Simulation summary

tetragonal dibarium ferrite [#123] was studied in r²SCAN+U, where its distance to the next valence band of its spin equals 0.00 eV.
Within r2SCAN, EuTa2O6 [Pnma] is found to have a distance to the next valence band of its spin of 0.00 eV.